Computed values

| compound | space group | functional | result |
|---|---|---|---|
| monoclinic lead mercury bromide (Pb3HgBr6) | P2_1/m | r2SCAN+rVV10 | unit cell volume 652.4 Å³; number of formula units Z 2 |
| orthorhombic scandium bismuth antimonide (Sc5Bi2Sb2) | Cmce | DFT-r2SCAN | unit cell volume 894.2 Å³; number of formula units Z 4 |
| Pt4CuAl3 | Pbam | DFT-PBE | unit cell volume (Z = 2) 234.1 Å³; volume per atom 14.63 Å³ |
| rhombohedral lutetium thallium selenide (LuTlSe2) | R-3m | PET-OMat-S (machine-learned potential) | unit cell volume (hexagonal axes, Z = 3) 341.5 Å³ |
| cubic Mg3BPb | Pm-3m | DFT (LDA) | unit cell volume 96.01 Å³; number of atoms in the cell 5 |
| rutile (TiO2) | - | DFT-PBE | unit cell volume 64.00 Å³; number of formula units Z 2 |
| tetragonal Ni-Pd-Hg compound NiPd4Hg3 | P4/mmm | DFT-r2SCAN | unit cell volume 131.1 Å³; number of formula units Z 1; volume per atom 16.39 Å³ |
| C12H14HgN6S2 | P-1 | r2SCAN+rVV10 | unit cell volume (Z = 2) 746.9 Å³; volume per atom 10.67 Å³ |
| pyrite-type SnO2 | - | PET-OMat-S (machine-learned potential) | unit cell volume (12 atoms) 138.6 Å³; volume per atom 11.55 Å³ |
| monoclinic cadmium lead sulfide (CdPbS2) | C2/m | DFT-PBEsol | unit cell volume 543.8 Å³; number of atoms in the cell 24; volume per atom 22.66 Å³ |
| orthorhombic barium magnesium silicide (BaMgSi) | Pnma | DFT-HSE06 | unit cell volume (12 atoms) 332.6 Å³; volume per atom 27.72 Å³ |
| triclinic C14H7O3N2Cl2F | P-1 | r2SCAN+D4 | unit cell volume (Z = 2) 660.0 Å³ |
| trigonal WTa2CN2 | P3m1 | DFT-PBEsol | unit cell volume 63.49 Å³; number of atoms in the cell 6 |
| hexagonal Be2Na2AsP | P-6m2 | HSEsol | unit cell volume 105.5 Å³; number of atoms in the cell 6; volume per atom 17.59 Å³ |
| trigonal hafnium carbide (HfC) | P3m1 | DFT (LDA) | unit cell volume 80.95 Å³; number of formula units Z 3 |
| monoclinic Mo2Ca2Si2C | C2/m | DFT-r2SCAN | unit cell volume 255.2 Å³; number of formula units Z 2 |